First-principles data

Within r2SCAN+rVV10 with HSE06 band edges, I4/mcm Hf2Si(101) on P63/mmc GaSe(0001) (remark: this method failed a lab check: a barrier's change between two metals on one substrate) is found to have a Schottky barrier Φn of 0.42 eV and a Schottky barrier Φp of 1.38 eV.
CsSmSiS4 (P212121) (at 600 K) was studied in r2SCAN+rVV10, where its upper cut-off frequency enclosing 50% of the integrated spectral thermal conductivity κ(ω) for 100 nm grains equals 40 cm^-1 and its upper cut-off frequency enclosing 90% of the integrated spectral thermal conductivity κ(ω) for 100 nm grains equals 170 cm^-1.
Within r2SCAN+rVV10, Po2Se (P6_3mc, no. 186) is found to have a first-neighbor distance r(Po–Se) of 2.94 angstrom and a shortest Po–Po distance of 3.15 angstrom.
Within r2SCAN+rVV10, Fm-3m LaSe(100) on Fd-3m HfMo2(100) is found to have a work of separation of 1.97 J/m2, a smallest cross-interface atomic separation of 2.56 angstrom and a Φ(LaSe) − Φ(HfMo2) of -1.39 eV.
UBiSe4 (C2/m, no. 12) was studied in r2SCAN+rVV10, where its exfoliation energy normalised by in-plane area equals 15.9 meV Å⁻², its layer exfoliation energy (ΔE_exf) equals 79 meV per atom and its interlayer binding energy for an energetically more favourable stacking equals 16.1 meV Å⁻².
Within HSE, the (001) surface of In5NiPd6 (Immm, no. 71) (d_slab = 19.4 Å) (remark: doubtful: it includes the strain energy of another functional's geometry) is found to have an E_surf of 0.8 J/m2.
Within HSE, MoSi2 (P4/mmm) is found to have a theoretical VBM–CBM gap of 0.0 eV.
Within r²SCAN, AgRuV2 (P4/mmm, no. 123) (remark: the magnetic order is undecided) is found to have a largest atom-resolved magnetic moment of 1.41 μB, a saturation magnetisation μ_0M_s of 0.34 T, a magnitude of the spin polarisation P at the Fermi energy of 39 % and an energetic preference for ferromagnetism over the lowest-lying alternative ordering of 0.0 meV per magnetic atom.
BaF2 (P4/nmm, no. 129) (ε_[110] = -1%, uniaxial) was studied in HSE06+BSE, where its EB of the lowest-lying direct exciton equals 1.196 eV, its photon energy of the first optically allowed exciton resonance equals 7.278 eV and its refractive index at 589 nm including excitonic effects equals 1.659. In experiments on unstrained BaF2 (phase not stated), the refractive index is 1.475 (at 589 nm, 8-coordinate polymorph).
Within r²SCAN, Sc2NiCu (Fm-3m) is found to have a bulk modulus K of 106 GPa.
Ag replacing Si in MnP-type PtSi (on 1 of 16 sublattice sites) was studied in r2SCAN+rVV10 (remark: doubtful: it includes the strain energy of another functional's geometry), where its substitutional energy equals 0.5 eV.
The (100) surface of Heusler InAu2Ce (outermost layer half a layer of Au, subsurface CeIn) was studied in r²SCAN, where its E_vac − EF equals 4.2 eV.
Within r²SCAN, AuPt2Ba6N (R3, no. 146) is found to have a ΔEf of -0.7 eV per atom.
Mn2Zr (P6_3/mmc, no. 194) was studied in PBEsol+DMFT at 600 K with a fixed double counting, where its smaller of the magnetic-ion shares of the valence and conduction band edge states in DMFT, taken as 0 when no gap exists or a wide band sets it equals 0.00 %.
Zn2AgBa (Fm-3m, no. 225) (lattice fixed to that of BaMgZn2) was studied in WC, where its theoretical VBM–CBM gap equals 0.0 eV.
Cd2Mg2TeSe3 (P1, no. 1) was studied in WC, where its theoretical VBM–CBM gap equals 1.4 eV.
Within r2SCAN+rVV10, IrSF (R3m) is found to have a theoretical Eg (monolayer) of 2.19 eV and a theoretical lowest single-layer direct bandgap of 2.57 eV.
Ga2Ta (I4_1/amd, no. 141) was studied in r²SCAN, where its G-modulus equals 71 GPa and its modulus of elasticity equals 183 GPa.
Within HSE06+D3(BJ), VTe2 (R3m) (at 1.5 GPa) is found to have a theoretical VBM–CBM gap of 0.0 eV.
Within r²SCAN, Zn3Au2Ba (C2/m, no. 12) is found to have a real part of the dielectric constant at a wavelength of 633 nm of -13 and an imaginary relative permittivity (2nk) at 633 nm of 15.
Within r²SCAN, ZnMg6CaO8 (P4/mmm, no. 123) (at T = 300 K) is found to have an upper cut-off frequency enclosing 50% of the integrated spectral thermal conductivity κ(ω) for 100 nm grains of 137 cm^-1 and an upper cut-off frequency enclosing 90% of the integrated spectral thermal conductivity κ(ω) for 100 nm grains of 374 cm^-1.
Ba2AgTaO6 (Fm-3m) was studied in HSE, where its theoretical VBM–CBM gap equals 1.7 eV.
Zr6Ir5Pd (P2/m) was studied in r²SCAN, where its resistivity–mean free path product along the worst axis equals 15.0 ×10⁻¹⁶ Ω m².
BaTi6O13 (P-1) was studied in r2SCAN shifted to the HSE06 gap, where its n (λ = 589 nm, E at 33° to c) equals 2.32, its refractive index for 589 nm light polarised at an angle of 50° to the a-axis equals 2.33 and its index of refraction at 589 nm along a principal axis tilted 58° from b equals 2.39.
C20F18N4 (P-1, no. 2) was studied in PET-MAD-S 1.6+D3(BJ) (machine-learned potential), where its G_VRH equals 2.58 GPa, its modulus of elasticity (Hill average) equals 7.10 GPa and its isotropic Poisson ratio (VRH) equals 0.374.
AgAu2SiTe4 (I-42m) was studied in r2SCAN+rVV10, where its PDOS(EF) of silver 4d orbitals per eV per atom of Ag equals 0.21, its PDOS(EF) of gold 5d orbitals per eV per atom of Au equals 0.42, its PDOS(EF) of silicon 3p orbitals per eV per atom of Si equals 0.061, its PDOS(EF) of tellurium 5s orbitals per eV per atom of Te equals 0.008 and its PDOS(EF) of tellurium 5p orbitals per eV per atom of Te equals 0.87.
Holes in SnGeO3 (P2_1/c, no. 14) was studied in HSE06+SOC, where its thermoelectric power at 600 K and a carrier density of 1e+18 cm⁻³ equals 659 uV/K, its thermoelectric power at 600 K and a carrier density of 1e+19 cm⁻³ equals 461 uV/K, its thermoelectric power at 600 K and a carrier density of 1e+20 cm⁻³ equals 266 uV/K and its thermoelectric power at 600 K and a carrier density of 1e+21 cm⁻³ equals 91 uV/K.
Os2Tb (P6_3/mmc, no. 194) was studied in r²SCAN, where its D(EF) equals 0.99 per eV per atom.
Within LDA, L12 FeNi3 is found to have a wavenumber of the lowest-lying optical phonon at the Brillouin zone centre (negative if imaginary) of 209.0 cm^-1.
Within r²SCAN, GaInY4O (Cmcm, no. 63) is found to have an imaginary dielectric function ε2 (interband only) at 0.5 eV of 27, an imaginary dielectric function ε2 (interband only) at 0.75 eV of 28, an imaginary dielectric function ε2 (interband only) at 1 eV of 36, an imaginary dielectric function ε2 (interband only) at 1.25 eV of 33, an imaginary dielectric function ε2 (interband only) at 1.5 eV of 26 and an imaginary dielectric function ε2 (interband only) at 2 eV of 14.
Within HSE, rock salt LiI is found to have a theoretical minimum direct band gap of 5.35 eV. In the lab, it shows a band gap of 6.0 eV.
CuLa2Ca (Cmcm, no. 63) was studied in r²SCAN, where its real part of the dielectric constant at a wavelength of 633 nm equals -7.9 and its imaginary relative permittivity (2nk) at 633 nm equals 19.